{"formula": "C0.969Si0.031", "sg": "Fd-3m", "case": "random mixed crystal", "xc": "HSE06", "calculated Eg [eV]": 4.84}
{"formula": "AgCuGeS3", "sg": "Cm", "case": "-2.25% (001) biaxial strain", "xc": "HSE06", "calculated Eg [eV]": 0.79}
{"formula": "SnCdTe2", "sg": "P3m1", "case": "+3% biaxial strain in the (0001) plane, other dimensions held", "xc": "HSE06", "calculated Eg [eV]": 0.51}
{"formula": "InMg8Sb7F40", "sg": "P1", "xc": "HSE06", "calculated Eg [eV]": 5.45}
{"formula": "AmCs2O4", "sg": "I4/mmm", "xc": "HSE06", "calculated Eg [eV]": 1.67}
{"formula": "CuAuSr2P2", "sg": "P-6m2", "case": "with the lattice vectors of Sr2NiCuP2", "xc": "HSE06", "calculated Eg [eV]": 0.00}
{"formula": "ZnAgBaGe2", "sg": "I-4m2", "xc": "r2SCAN", "calculated Eg [eV]": 0.00}
{"formula": "NbNaS2", "sg": "P-6m2", "case": "-3% biaxial strain in (0001), no Poisson relaxation", "xc": "HSE06", "calculated Eg [eV]": 1.12}